First-principles data

| Compound | Functional | Remark | Calculated gate dielectric bandgap [eV] |
|---|---|---|---|
| amorphous La0.6Mg0.4O1.3 on GaN | dielectric-dependent PBE0 | a learned potential made the glass | 5.318 |
| B0.9Ti0.1O1.55/InGaAs2 heterojunction | dielectric-dependent PBE0 | a learned potential made the glass; this method failed its lab check | 8.672 |
| amorphous Sr0.9Lu0.1O1.05 on 4H-SiC | dielectric-dependent PBE0 | a learned potential made the glass | 4.352 |
| Tm0.7Al0.3O1.29N0.14/GaN heterojunction | dielectric-dependent PBE0 | a learned potential made the glass; 4f levels left out | 5.088 |
| amorphous Nb0.9Ga0.1O2.4 on 4H-SiC | dielectric-dependent PBE0 | a learned potential made the glass | 5.408 |
| SiO0.8N0.8/GaN heterojunction | dielectric-dependent PBE0 | a learned potential made the glass | 6.428 |
| Be0.6Tb0.4O1.2/GaN heterojunction | dielectric-dependent PBE0 | a learned potential made the glass; 4f levels left out | 6.348 |
| Hf0.6Dy0.4O1.8/4H-SiC heterojunction | dielectric-dependent PBE0 | a learned potential made the glass; 4f levels left out | 6.100 |
| amorphous Al0.5Ta0.5O1.71N0.19 on monolayer MoSe2 | dielectric-dependent PBE0 | a learned potential made the glass; this method failed its lab check | 5.343 |
| Hf0.6Pr0.4O1.31N0.33/MoSe2 monolayer heterojunction | dielectric-dependent PBE0 | a learned potential made the glass; this method failed its lab check; 4f levels left out | 4.391 |
| amorphous Hf0.6La0.4O1.54N0.17 on GaN | dielectric-dependent PBE0 | a learned potential made the glass | 4.841 |
| Sc0.7Ga0.3O1.5/Si heterojunction | dielectric-dependent PBE0 | a learned potential made the glass; this method failed its lab check | 5.710 |